Simulation summary

With r2SCAN, we obtain for monoclinic AgGeIrO6 (space group No. 15) a bulk-to-shear modulus ratio of 2.58, a vl of 4.77 km s⁻¹, a shear wave velocity of 2.41 km s⁻¹, an average sound velocity of 2.70 km s⁻¹, a θ_Debye of 357 K and a κL,min of 1.0 W/(m·K).
With r2SCAN, we obtain for orthorhombic V6CrFe (space group No. 65) (remark: metallic, and in good metals electrons carry most of the heat) a bulk-to-shear modulus ratio of 2.27, a vl of 6.19 km s⁻¹, a shear wave velocity of 3.26 km s⁻¹, an average sound velocity of 3.65 km s⁻¹, a θ_Debye of 465 K and a κL,min of 1.3 W/(m·K).
Calculations on Pr2Rh3Ge (space group R-3m) with r2SCAN (remark: metallic, and in good metals electrons carry most of the heat) yield a bulk-to-shear modulus ratio of 3.18, a vl of 4.45 km s⁻¹, a shear wave velocity of 2.09 km s⁻¹, an average sound velocity of 2.36 km s⁻¹, a θ_Debye of 264 K and a κL,min of 0.68 W/(m·K).
Calculations on orthorhombic gallium orthotantalate (space group No. 30) with r2SCAN yield a bulk-to-shear modulus ratio of 2.52, a vl of 6.33 km s⁻¹, a shear wave velocity of 3.23 km s⁻¹, an average sound velocity of 3.61 km s⁻¹, a θ_Debye of 489 K and a κL,min of 1.5 W/(m·K).
Calculations on KBeCl3 (space group C2/m) with r2SCAN+rVV10 yield a bulk-to-shear modulus ratio of 1.88, a vl of 3.89 km s⁻¹, a shear wave velocity of 2.17 km s⁻¹, an average sound velocity of 2.42 km s⁻¹, a θ_Debye of 252 K and a κL,min of 0.56 W/(m·K).
Calculations on C16H20FeN14S2 (space group P-1) with r2SCAN+rVV10 yield a bulk-to-shear modulus ratio of 2.26, a vl of 4.18 km s⁻¹, a shear wave velocity of 2.21 km s⁻¹, an average sound velocity of 2.47 km s⁻¹, a θ_Debye of 344 K and a κL,min of 1.0 W/(m·K).
Calculations on tetragonal Y2Ni4Ge3Sb (space group No. 115) with r2SCAN (remark: metallic, and in good metals electrons carry most of the heat) yield a bulk-to-shear modulus ratio of 2.77, a vl of 4.97 km s⁻¹, a shear wave velocity of 2.45 km s⁻¹, an average sound velocity of 2.75 km s⁻¹, a θ_Debye of 321 K and a κL,min of 0.84 W/(m·K).
Calculations on La2Mg2Sb3 (space group C2/m) with r2SCAN+rVV10 (remark: metallic, and in good metals electrons carry most of the heat) yield a bulk-to-shear modulus ratio of 1.91, a vl of 3.99 km s⁻¹, a shear wave velocity of 2.22 km s⁻¹, an average sound velocity of 2.47 km s⁻¹, a θ_Debye of 238 K and a κL,min of 0.49 W/(m·K).
Calculations on monoclinic Ca2RhSbO6 (space group No. 14) with r2SCAN yield a bulk-to-shear modulus ratio of 2.13, a vl of 7.07 km s⁻¹, a shear wave velocity of 3.80 km s⁻¹, an average sound velocity of 4.24 km s⁻¹, a θ_Debye of 556 K and a κL,min of 1.6 W/(m·K).
With r2SCAN+U, we obtain for triclinic Sr4CoIr3O12 (space group No. 2) a bulk-to-shear modulus ratio of 2.62, a vl of 5.62 km s⁻¹, a shear wave velocity of 2.83 km s⁻¹, an average sound velocity of 3.17 km s⁻¹, a θ_Debye of 409 K and a κL,min of 1.2 W/(m·K).
Calculations on orthorhombic La2PdSi (space group No. 38) with r2SCAN (remark: metallic, and in good metals electrons carry most of the heat) yield a bulk-to-shear modulus ratio of 2.83, a vl of 3.60 km s⁻¹, a shear wave velocity of 1.77 km s⁻¹, an average sound velocity of 1.98 km s⁻¹, a θ_Debye of 199 K and a κL,min of 0.45 W/(m·K).
With r2SCAN, we obtain for trigonal SrSnIrO6 (space group No. 163) a bulk-to-shear modulus ratio of 2.29, a vl of 4.95 km s⁻¹, a shear wave velocity of 2.60 km s⁻¹, an average sound velocity of 2.91 km s⁻¹, a θ_Debye of 355 K and a κL,min of 0.95 W/(m·K).
Calculations on monoclinic Cu2CoB2O6 (space group No. 14) with r2SCAN+U yield a bulk-to-shear modulus ratio of 2.46, a vl of 6.14 km s⁻¹, a shear wave velocity of 3.15 km s⁻¹, an average sound velocity of 3.53 km s⁻¹, a θ_Debye of 489 K and a κL,min of 1.5 W/(m·K).
With r2SCAN+rVV10, we obtain for C10H8N2O (space group P-1) a bulk-to-shear modulus ratio of 2.58, a vl of 3.52 km s⁻¹, a shear wave velocity of 1.78 km s⁻¹, an average sound velocity of 2.00 km s⁻¹, a θ_Debye of 277 K and a κL,min of 0.86 W/(m·K).
Calculations on orthorhombic YHf2P3 (space group No. 71) with r2SCAN (remark: metallic, and in good metals electrons carry most of the heat) yield a bulk-to-shear modulus ratio of 1.61, a vl of 5.52 km s⁻¹, a shear wave velocity of 3.21 km s⁻¹, an average sound velocity of 3.56 km s⁻¹, a θ_Debye of 396 K and a κL,min of 0.93 W/(m·K).
With r2SCAN, we obtain for orthorhombic La2PtAl (space group No. 38) (remark: metallic, and in good metals electrons carry most of the heat) a bulk-to-shear modulus ratio of 5.94, a vl of 3.18 km s⁻¹, a shear wave velocity of 1.18 km s⁻¹, an average sound velocity of 1.34 km s⁻¹, a θ_Debye of 133 K and a κL,min of 0.34 W/(m·K).
Calculations on tetragonal BaSi2As2 (space group No. 105) with r2SCAN+rVV10 yield a bulk-to-shear modulus ratio of 1.53, a vl of 4.93 km s⁻¹, a shear wave velocity of 2.91 km s⁻¹, an average sound velocity of 3.22 km s⁻¹, a θ_Debye of 329 K and a κL,min of 0.70 W/(m·K).
With r2SCAN, we obtain for monoclinic CuAuSe2S2 (space group No. 11) a bulk-to-shear modulus ratio of 1.68, a vl of 3.48 km s⁻¹, a shear wave velocity of 2.01 km s⁻¹, an average sound velocity of 2.23 km s⁻¹, a θ_Debye of 241 K and a κL,min of 0.55 W/(m·K).
With r2SCAN, we obtain for tetragonal La2Pt3ZnSi4 (space group No. 115) (remark: metallic, and in good metals electrons carry most of the heat) a bulk-to-shear modulus ratio of 2.17, a vl of 4.88 km s⁻¹, a shear wave velocity of 2.60 km s⁻¹, an average sound velocity of 2.91 km s⁻¹, a θ_Debye of 329 K and a κL,min of 0.81 W/(m·K).
With r2SCAN+rVV10, we obtain for triclinic C10H30N4NiO6 (space group No. 2) a bulk-to-shear modulus ratio of 2.65, a vl of 3.89 km s⁻¹, a shear wave velocity of 1.95 km s⁻¹, an average sound velocity of 2.19 km s⁻¹, a θ_Debye of 329 K and a κL,min of 1.1 W/(m·K).
With r2SCAN, we obtain for tetragonal WRh4Pt4 (space group No. 139) (remark: metallic, and in good metals electrons carry most of the heat) a bulk-to-shear modulus ratio of 2.10, a vl of 5.20 km s⁻¹, a shear wave velocity of 2.81 km s⁻¹, an average sound velocity of 3.13 km s⁻¹, a θ_Debye of 382 K and a κL,min of 1.0 W/(m·K).
With r2SCAN, we obtain for Cu2BeSiS4 (space group I-42m) a bulk-to-shear modulus ratio of 2.07, a vl of 6.50 km s⁻¹, a shear wave velocity of 3.52 km s⁻¹, an average sound velocity of 3.93 km s⁻¹, a θ_Debye of 459 K and a κL,min of 1.2 W/(m·K).
Calculations on rhombohedral barium aluminum niobate (space group No. 166) with r2SCAN yield a bulk-to-shear modulus ratio of 1.98, a vl of 6.21 km s⁻¹, a shear wave velocity of 3.41 km s⁻¹, an average sound velocity of 3.80 km s⁻¹, a θ_Debye of 476 K and a κL,min of 1.3 W/(m·K).
With r2SCAN, we obtain for Hf3Ni4Sb2As2 (space group I-42m) a bulk-to-shear modulus ratio of 1.82, a vl of 4.80 km s⁻¹, a shear wave velocity of 2.70 km s⁻¹, an average sound velocity of 3.00 km s⁻¹, a θ_Debye of 338 K and a κL,min of 0.81 W/(m·K).